Task: estimate the r2SCAN+rVV10, harmonic, at constant volume result for Hg2SSe (space group No. 115).
Answer: molar heat capacity at constant volume at 298 K (harmonic, r²SCAN) 95.6 J/(mol K)

Q: What does PBEsol+DMFT give for CaLaNiRh (space group No. 38)?
A: The Sommerfeld coefficient γ is 3.096 mJ/(mol K²).

Task: estimate the r2SCAN+rVV10 result for AgHg2InTe4 (space group No. 121).
Answer: 50 K vibrational entropy 105.6 J/(mol K), 100 K vibrational entropy 204.8 J/(mol K), 200 K vibrational entropy 330.4 J/(mol K), 298 K vibrational entropy 407.2 J/(mol K), 600 K vibrational entropy 544.8 J/(mol K) and 1000 K vibrational entropy 646.4 J/(mol K)

Q: What does PBEsol+DMFT give for BaGaLiNi (space group No. 160)?
A: The Sommerfeld coefficient γ is 10.004 mJ/(mol K²).

Task: estimate the r2SCAN meta-GGA result for GaRu2Zr (space group No. 123).
Answer: E_above_hull 35 meV atom⁻¹, cohesive energy E_c 5.85 eV/atom, N(E_F) 0.47 per eV per atom, unrenormalized Sommerfeld coefficient γ_0 4.44 mJ/(mol K²) and density ρ 9.77 g/cc

Q: What does r2SCAN+rVV10 give for Ba4MnP4 (space group No. 137)?
A: The E_above_hull is 128 meV atom⁻¹, the cohesive energy E_c is 4.04 eV/atom, the N(E_F) is 0.37 per eV per atom, the unrenormalized Sommerfeld coefficient γ_0 is 7.74 mJ/(mol K²) and the density ρ is 4.33 g/cc.

Task: estimate the r2SCAN meta-GGA result for CrNTi (space group No. 129).
Answer: E_above_hull 58 meV atom⁻¹, cohesive energy E_c 5.56 eV/atom, N(E_F) 0.24 per eV per atom, unrenormalized Sommerfeld coefficient γ_0 1.68 mJ/(mol K²) and density ρ 5.87 g/cc

Task: estimate the PBEsol+DMFT result for the (010) surface of TaRu3Co2Al4 (space group Amm2) (4.2 Å film).
Answer: Sommerfeld coefficient γ 51.59 mJ/(mol K²)

Task: estimate the r2SCAN+rVV10 result for a-Si0.54Li0.3Al0.16O1.47 (remark: a learned potential made the glass).
Answer: vibrational contribution to the entropy at room temperature 1.76 k_B per atom and zero-point energy (ZPE) 96.1 meV atom⁻¹

Q: What does r2SCAN meta-GGA give for Au3Si2Y2 (space group No. 12)?
A: The E_above_hull is 113 meV atom⁻¹, the cohesive energy E_c is 4.69 eV/atom, the N(E_F) is 0.28 per eV per atom, the unrenormalized Sommerfeld coefficient γ_0 is 4.69 mJ/(mol K²), the density ρ is 10.14 g/cc and the formation energy E_f calculated with spin–orbit coupling (SOC) is -0.733 eV/atom.

Q: What does PBEsol+DMFT give for Nb3Se8V (space group No. 44)?
A: The Sommerfeld coefficient γ is 52.19 mJ/(mol K²).

Q: What does r2SCAN meta-GGA give for YCu5In7 (space group Imm2)?
A: The E_above_hull is 60 meV atom⁻¹, the cohesive energy E_c is 3.25 eV/atom, the N(E_F) is 0.25 per eV per atom, the unrenormalized Sommerfeld coefficient γ_0 is 7.5 mJ/(mol K²) and the density ρ is 8.31 g/cc.

Q: What does PBEsol+DMFT give for Al2GeRh2 (space group No. 164)?
A: The Sommerfeld coefficient γ is 4.735 mJ/(mol K²).

Task: estimate the r2SCAN meta-GGA result for MgZn2In (space group Amm2).
Answer: E_above_hull 99 meV atom⁻¹, cohesive energy E_c 1.79 eV/atom, N(E_F) 0.27 per eV per atom, unrenormalized Sommerfeld coefficient γ_0 2.56 mJ/(mol K²) and density ρ 5.92 g/cc

Q: What does r2SCAN meta-GGA give for HfCrSi (space group P-62m)?
A: The cohesive energy E_c is 5.43 eV/atom, the N(E_F) is 0.33 per eV per atom, the unrenormalized Sommerfeld coefficient γ_0 is 2.37 mJ/(mol K²), the density ρ is 9.19 g/cc and the formation energy E_f calculated with spin–orbit coupling (SOC) is -0.588 eV/atom.

Q: What does r2SCAN meta-GGA give for Al2Li5Zn2 (space group No. 164)?
A: The E_above_hull is 2 meV atom⁻¹, the cohesive energy E_c is 2.21 eV/atom, the N(E_F) is 0.26 per eV per atom, the unrenormalized Sommerfeld coefficient γ_0 is 5.58 mJ/(mol K²) and the density ρ is 2.68 g/cc.

Q: What does r2SCAN meta-GGA give for AsGaN2V4 (space group No. 187)?
A: The E_above_hull is 95 meV atom⁻¹, the cohesive energy E_c is 5.09 eV/atom, the N(E_F) is 0.55 per eV per atom, the unrenormalized Sommerfeld coefficient γ_0 is 10.32 mJ/(mol K²) and the density ρ is 6.60 g/cc.

Task: estimate the r2SCAN meta-GGA result for NaNiPuSe3 (space group No. 63).
Answer: E_above_hull 72 meV atom⁻¹, cohesive energy E_c 4.00 eV/atom, N(E_F) 0.62 per eV per atom, unrenormalized Sommerfeld coefficient γ_0 8.82 mJ/(mol K²), density ρ 6.40 g/cc and formation energy E_f calculated with spin–orbit coupling (SOC) -1.244 eV/atom

Q: What does r2SCAN+rVV10 give for CuRb2Se4Ta (space group No. 70)?
A: The 50 K vibrational entropy is 70.4 J/(mol K), the 100 K vibrational entropy is 157.6 J/(mol K), the 200 K vibrational entropy is 275.2 J/(mol K), the 298 K vibrational entropy is 350.4 J/(mol K), the 600 K vibrational entropy is 486.4 J/(mol K) and the 1000 K vibrational entropy is 588.0 J/(mol K).

Q: What does GGA-PBEsol give for B2 PtSc (space group No. 221)?
A: The directionally averaged linear coefficient of thermal expansion (CTE) at room temperature is 13.47 10⁻⁶/K, the Grüneisen constant γ at room temperature is 2.640, the constant-pressure heat capacity at room temperature is 50.08 J/(mol K) and the S(298.15 K) is 86.24 J/(mol K).

Task: estimate the r2SCAN meta-GGA result for amorphous B16Fe72Zr12 alloy (remark: a learned potential made the glass).
Answer: vibrational contribution to the entropy at room temperature 3.27 k_B per atom and zero-point energy (ZPE) 44.7 meV atom⁻¹

Task: estimate the r2SCAN meta-GGA result for Sc(TeO3)F (space group Pnna).
Answer: 50 K vibrational entropy 9.6 J/(mol K), 100 K vibrational entropy 35.4 J/(mol K), 200 K vibrational entropy 87.6 J/(mol K), 298 K vibrational entropy 130.2 J/(mol K), 600 K vibrational entropy 221.4 J/(mol K) and 1000 K vibrational entropy 294.6 J/(mol K)

Q: What does r2SCAN+rVV10 give for As4HgIn4Se (space group No. 160)?
A: The 50 K vibrational entropy is 83 J/(mol K), the 100 K vibrational entropy is 179 J/(mol K), the 200 K vibrational entropy is 320 J/(mol K), the 298 K vibrational entropy is 413 J/(mol K), the 600 K vibrational entropy is 583 J/(mol K) and the 1000 K vibrational entropy is 710 J/(mol K).

Q: What does r2SCAN meta-GGA give for BFMg2O3 (space group No. 62)?
A: The C_V,m at 50 K is 7.0 J/(mol K), the C_V,m at 100 K is 35.7 J/(mol K), the C_V,m at 200 K is 87.5 J/(mol K), the C_V,m at 298 K is 116.2 J/(mol K), the C_V,m at 600 K is 151.9 J/(mol K) and the C_V,m at 1000 K is 165.2 J/(mol K).